DFT results

## VRu2Si [Fm-3m, cubic]
rev-vdW-DF2 results
remark: in its own antiferromagnetic order
total magnetic moment: 0.00 μB per formula unit

## BaFeO3 [P63mc]
r²SCAN+U results
total magnetic moment: 0.00 μB per formula unit

## La2TeI2 [R-3m, rhombohedral]
vdW-DF3-opt2 results
total magnetic moment: 0.00 μB per formula unit

## MgAgSiTe3 [P-31m, trigonal]
r²SCAN+rVV10 results
total magnetic moment: 0.00 μB per formula unit